crystal  space group  case  theory  result
scheelite-type BaMoO4  #88  -  r²SCAN+rVV10  elastic constant C33 89.5 GPa; elastic constant C44 30.0 GPa; elastic constant C66 37.2 GPa
ordered MgHf0.5Zr0.5Rh2  #123  -  DFT (PBEsol)  elastic constant C33 248.3 GPa; elastic constant C44 78.03 GPa; Poisson's ratio (Voigt–Reuss–Hill average) 0.318; aggregate compressional wave velocity VP 5.225 km/s; polycrystalline transverse sound velocity 2.700 km/s; Debye temperature derived from elastic moduli 359.1 K
AlIn2Zr3  #123  -  DFT (PBEsol)  elastic constant C33 153.9 GPa; elastic constant C44 87.31 GPa; polarization-averaged intraband plasma energy 4.628 eV; ab-plane unscreened plasma frequency 5.265 eV; Drude plasma frequency for light polarized along c 2.966 eV; orientationally averaged ρλ figure of merit 11.71 10⁻¹⁶ Ω m²
Ga2NbSb2Zr  #99  -  DFT (PBEsol)  elastic constant C33 172.0 GPa; elastic constant C44 72.06 GPa; Poisson's ratio (Voigt–Reuss–Hill average) 0.267; aggregate compressional wave velocity VP 4.964 km/s; polycrystalline transverse sound velocity 2.800 km/s; Debye temperature derived from elastic moduli 342.2 K
B2V2Zr  #139  -  DFT (PBEsol)  elastic constant C33 505.2 GPa; elastic constant C44 172.7 GPa; polarization-averaged intraband plasma energy 4.942 eV; ab-plane unscreened plasma frequency 5.131 eV; Drude plasma frequency for light polarized along c 4.540 eV; orientationally averaged ρλ figure of merit 9.987 10⁻¹⁶ Ω m²
BeHg2Te3  #139  -  DFT (PBEsol)  elastic constant C33 94.37 GPa; elastic constant C44 16.31 GPa; Poisson's ratio (Voigt–Reuss–Hill average) 0.336; aggregate compressional wave velocity VP 3.171 km/s; polycrystalline transverse sound velocity 1.578 km/s; Debye temperature derived from elastic moduli 181.1 K
Cu4Al3  R3  -  DFT (PBEsol)  elastic constant C33 245.6 GPa; elastic constant C44 40.82 GPa; highest Gamma-point phonon wavenumber of the calculated cell 363.0 cm⁻¹; Poisson's ratio (Voigt–Reuss–Hill average) 0.335; aggregate compressional wave velocity VP 5.600 km/s; polycrystalline transverse sound velocity 2.789 km/s
CaFeO6Si2 hedenbergite  -  -  DFT (PBEsol)  elastic constant C33 194 GPa; elastic constant C44 56.1 GPa; elastic constant C66 61.4 GPa
AlBa2OSr  #123  -  DFT (PBEsol)  elastic constant C33 67.70 GPa; elastic constant C44 25.25 GPa; Poisson's ratio (Voigt–Reuss–Hill average) 0.258; aggregate compressional wave velocity VP 3.865 km/s; polycrystalline transverse sound velocity 2.208 km/s; Debye temperature derived from elastic moduli 235.9 K
BeTe  #216  -  optB86b-vdW  elastic constant C33 97.0 GPa; elastic constant C44 49.8 GPa; elastic constant C66 49.8 GPa
strontiofluorite (F2Sr)  -  -  LAK  elastic constant C33 132 GPa
Pd2Sc3Zn  #123  -  HSE06 hybrid DFT  elastic constant C33 150.4 GPa; elastic constant C44 45.33 GPa; Poisson's ratio (Voigt–Reuss–Hill average) 0.304; aggregate compressional wave velocity VP 5.033 km/s; polycrystalline transverse sound velocity 2.672 km/s; Debye temperature derived from elastic moduli 337.4 K
AgAl2Se4  P-42m  on the lattice of AgAl2Te4  DFT-LDA  elastic constant C33 25.17 GPa; elastic constant C44 16.38 GPa; Poisson's ratio (Voigt–Reuss–Hill average) 0.131; aggregate compressional wave velocity VP 2.903 km/s; polycrystalline transverse sound velocity 1.893 km/s; Debye temperature derived from elastic moduli 198.8 K
NbMoN  P4/nmm  -  DFT (PBEsol)  elastic constant C33 552.1 GPa; elastic constant C44 136.2 GPa; Poisson's ratio (Voigt–Reuss–Hill average) 0.265; aggregate compressional wave velocity VP 7.679 km/s; polycrystalline transverse sound velocity 4.345 km/s; Debye temperature derived from elastic moduli 625.4 K
Hf2SnN MAX phase  P63/mmc  -  DFT (PBEsol)  elastic constant C33 271.1 GPa; elastic constant C44 98.13 GPa; Poisson's ratio (Voigt–Reuss–Hill average) 0.281; aggregate compressional wave velocity VP 4.675 km/s; polycrystalline transverse sound velocity 2.579 km/s; Debye temperature derived from elastic moduli 337.4 K
C2Hf2NTa  #107  -  DFT (PBEsol)  elastic constant C33 609.0 GPa; elastic constant C44 169.5 GPa; polarization-averaged intraband plasma energy 6.264 eV; ab-plane unscreened plasma frequency 6.940 eV; Drude plasma frequency for light polarized along c 4.627 eV; orientationally averaged ρλ figure of merit 10.46 10⁻¹⁶ Ω m²